Simulation summary

* ScAuOSe [No. 67]: PBEsol cell volume (Z = 4) 267.0 Å³, volume per atom 16.69 Å³
* LaPr(BO$_{3}$)$_{2}$ [No. 11]: HSE06 cell volume 253.8 Å³, number of atoms in the cell 20
* GdAl$_{2}$ [No. 227]: MS1 cell volume 489.1 Å³, number of atoms in the cell 24
* SiAs$_{2}$Se$_{7}$ [No. 1]: r2SCAN+rVV10 cell volume 2323 Å³, number of atoms in the cell 80, volume per atom 29.04 Å³